Computed values

Crystal	Space group	Functional	Remark	Elongation of the equilibrium shape	Flatness of the equilibrium shape	Share of the equilibrium shape on its main form of face [%]	Mean surface energy of the equilibrium shape [J/m²]	Formation energy of a 5 nm particle [eV per atom]	Sphericity of the equilibrium shape
B8 AlAs	-	r²SCAN+rVV10	with most of the surface rearranged	1.19	1	80	0.71	-0.218	0.93
Ti10Si3As3	P-62m	DFT-r2SCAN	-	1	1.17	41	1.876	-0.662	0.95